With r2SCAN meta-GGA, we obtain for Ag3CuPd3O8 (C2/m) a total spin moment of 1.83 μB/formula unit.
With r2SCANh, we obtain for Sr5Nb4O15 (P-3c1) a magnetic moment of 0.00 μB per formula unit.
Calculations on YMn3Al2Ga2O12 (C2/m) with PBEsol+SOC (remark: not the ground state) yield a magnetic moment per formula unit of 12.00 μB.
Calculations on FeNiB (Fmmm) with r2SCAN meta-GGA yield a magnetic moment of 2.5 μB per formula unit.
Calculations on Ca2RuZnO6 (I4/m) with HSE06 hybrid DFT (remark: another spin order may be lower) yield a magnetic moment of 2.0 μB/formula unit.
With r2SCAN+rVV10, we obtain for LiAg2PS4 (I-42m) a net magnetic moment of 0.00 μB/formula unit.
Calculations on manganese germanium diphosphide (I-42d) with HSE06+D3 yield a net magnetic moment of 0.00 μB/formula unit.
Calculations on Ca3NbO6 (R-3) with r2SCAN meta-GGA (remark: the magnetic order is undecided) yield a net moment of 1.0 μB/formula unit.
Calculations on Pt2MnAl (P4/mmm) with r2SCAN meta-GGA yield a total magnetic moment of 0.00 μB per formula unit.
With r2SCAN meta-GGA, we obtain for Hf3ZrV8 (P3m1) a total spin moment per formula unit of 3.98 μB.
With r2SCAN meta-GGA, we obtain for ZrGa4 (Cmmm) a net magnetic moment of 0.00 μB per formula unit.
Calculations on HfMoZr2S8 (C2/m) with DFT (PBE) (remark: another spin order may be lower) yield a net moment of 1.52 μB/formula unit.